{"compound": "monoclinic CrMg16Sr7O24", "space_group": "Cm, no. 8", "method": "r2SCAN meta-GGA", "modulus of rigidity [GPa]": 72, "tensile modulus [GPa]": 180}
{"compound": "orthorhombic AgYSrTe2S", "space_group": "Cmcm, no. 63", "system": "absolute temperature 300 K", "method": "r2SCAN+rVV10", "phonon thermal conductivity [W/m·K]": 1.7, "isotopically pure lattice thermal conductivity [W/m·K]": 1.7, "phonon thermal conductivity κph in grains of size 100 nm [W/m·K]": 1.3, "lattice thermal diffusivity (D_lat) [mm²/s]": 1.2, "constant-volume heat capacity [MJ/(m³ K)]": 1.46, "anharmonic phonon linewidth as a percentage of phonon frequency (weighted by heat capacity)": 2.7}